{"formula": "Rb₂V₂BrCl₅", "sg": "Amm2", "xc": "HSE06", "remark": "not the ground state; doubtful: the run may have ended in a false, metastable or unconverged electronic or spin state", "magnetic moment [μB per formula unit]": 5.0}
{"formula": "KNaGa₂BiSb₇", "sg": "Pmn2₁", "xc": "r²SCAN", "magnetic moment [μB per formula unit]": 0.00}